{"compound": "MgPd4Ga3", "space_group": "R-3m", "method": "r²SCAN", "K0 [GPa]": 140}
{"compound": "germania", "space_group": "Pnma", "method": "evGW0", "theoretical bandgap [eV]": 5.23, "experimental value": "GeO2 (rutile, P42/mnm): band gap = 4.68 eV"}
{"compound": "τ-phase U2Co21B6", "system": "dilute Cr impurity", "method": "r²SCAN", "remark": "it replaces Co; with a chemical potential of 0.0 eV for the replaced atom", "ΔH_sol (elemental solute reference) [eV]": 0.12}
{"compound": "DyCuSn", "space_group": "P6_3mc", "method": "r²SCAN + SOC", "remark": "The undoped crystal's own electrons and holes change the coefficient by 10 μV/K or more up to 10²⁰ per cm³ at 300 K, up to 10²⁰ at 600 K and up to 10²¹ at 900 K, and the second set's often at heavier doping and lower temperature too. Those values, of which some even have their sign reversed, hang on the overlap, and on giving electrons and holes the same relaxation time. r2SCAN can close a real gap. In the DFT code and without spin-orbit coupling, HSE06 gives these bands no gap", "Seebeck coefficient Sa of the undoped material at 300 K [μV K⁻¹]": -13, "Seebeck coefficient Sa of the undoped material at 600 K [μV K⁻¹]": -24, "Seebeck coefficient Sa of the undoped material at 900 K [μV K⁻¹]": -30, "intrinsic c-axis thermopower at 300 K [μV K⁻¹]": -16, "intrinsic c-axis thermopower at 600 K [μV K⁻¹]": -28, "intrinsic c-axis thermopower at 900 K [μV K⁻¹]": -34}
{"compound": "BaMgPt2O6", "space_group": "C222_1", "method": "r²SCAN", "atomic volume [Å^3/atom]": 15.0}
{"compound": "CuAl", "space_group": "C2/m", "system": "(20-1)-oriented surface, top layer Al, then Cu", "method": "r²SCAN", "surface energy per unit area [J m-2]": 1.52}
{"compound": "InSbS3", "space_group": "Pnma", "method": "r²SCAN+rVV10 shifted to the HSE06 gap", "theoretical absorption onset energy minus bandgap [eV]": 0.16, "energy at which direct absorption first reaches 10 per micrometre [eV]": 2.95, "direct absorption coefficient at 589 nm [per μm]": 0.00, "ideal solar cell efficiency for a 0.5 μm thick absorber with direct absorption only [%]": 14.9}
{"compound": "MgZn4Be3Te8", "space_group": "P-4", "method": "HSEsol", "atomic volume [Å^3/atom]": 26.1}
{"compound": "La3Te4", "space_group": "I-43d", "method": "r²SCAN+rVV10", "La phonon band center [cm^-1]": 86, "Te phonon band center [cm^-1]": 98}
{"compound": "calcium tetrafluoroborate", "space_group": "C2/m", "method": "r²SCAN+rVV10", "energy above the convex hull [meV per atom]": 53, "cohesive energy (E_coh) [eV atom⁻¹]": 5.43, "ρ_calc [g cm⁻³]": 2.99}
{"compound": "Ti3NbIr", "space_group": "P-1", "method": "r²SCAN", "shortest Ti–Ir distance [Å]": 2.60, "shortest Ti–Nb distance [Å]": 2.71}
{"compound": "InCuHfSe3", "space_group": "Cmcm", "system": "neutral Cu antisite on the Hf site, 36-atom cell, from the pure elements", "method": "SevenNet-0 (machine-learned potential)", "formation enthalpy [eV]": 3.96}
{"compound": "hafnia", "space_group": "Pca2_1", "method": "r²SCAN with the gap of HSE06, with independent particles", "film extinction coefficient at 193 nm": 0.05, "n (film, λ = 193 nm)": 2.74}
{"compound": "C4H20MnN4O18V6", "space_group": "P-1", "system": "(01-1)-oriented surface, top layer H (out of O2H2), then half a layer of H, COH (out of C2OH2), half a layer of H, 2 N, CH (out of C2OH2), half a layer of H, VO2, H, O2H (out of O2H2) and O, from the bulk band edges", "method": "HSE06", "surface electron affinity (EA) [eV]": 3.31}
{"compound": "TeSe3O8", "space_group": "Pm", "method": "HSE06+D3(BJ)", "remark": "doubtful: the cell and its end members may not have kept one structure", "mixing enthalpy with respect to Pmc21 SeO2 and Pmc21 TeO2 [meV per atom]": -0.120}
{"compound": "TlBi2Cl7", "space_group": "P-1", "method": "r²SCAN shifted to the HSE06 gap + SOC", "n∞": 2.17, "high-frequency dielectric constant ε∞": 4.70, "index of refraction at 589 nm": 2.28, "long-wavelength Δn": 0.036, "birefringence at 589 nm": 0.041, "Abbe coefficient": 13}
{"compound": "La8NiSn2", "space_group": "C2/m", "method": "r²SCAN", "imaginary part of the interband dielectric function at 0.5 eV": 79, "imaginary part of the interband dielectric function at 0.75 eV": 54, "imaginary part of the interband dielectric function at 1 eV": 39, "imaginary part of the interband dielectric function at 1.25 eV": 33, "imaginary part of the interband dielectric function at 1.5 eV": 26, "imaginary part of the interband dielectric function at 2 eV": 21}
{"compound": "omega-phase titanium", "system": "+2.4% uniaxial strain along [1-100]", "method": "PBEsol", "remark": "doubtful: the average over energy may be far from the value at the Fermi level itself, and can even change the other way", "density of states within about 0.2 eV of the Fermi energy [states/eV per atom]": 1.004}
{"compound": "Yb2S3", "space_group": "Ia-3", "method": "r²SCAN+rVV10", "saturation magnetisation μ_0M_s [T]": 0.095, "Fermi-level spin polarization [%]": -39}
{"compound": "V2Co3", "space_group": "I4/mmm", "method": "r²SCAN", "remark": "without LO-TO splitting", "top zone-centre optical mode [cm^-1]": 294}
{"compound": "ZrIrBi", "space_group": "F-43m", "method": "HSE06", "theoretical bandgap [eV]": 0.91}
{"compound": "Ru2InP", "space_group": "Pmmn", "method": "r²SCAN", "(ρλ)_max (worst transport axis) [×10⁻¹⁶ Ω m²]": 27.7}
{"compound": "PtGe2Te2Se2", "space_group": "C2/m", "system": "(001)-oriented surface, top layer Se, then GeTe, from the bulk band edges", "method": "HSE06", "surface electron affinity (EA) [eV]": 5.02}
{"compound": "Sr9As4S15", "space_group": "R3m", "method": "r²SCAN+rVV10", "remark": "without LO-TO splitting", "top zone-centre optical mode [cm^-1]": 369}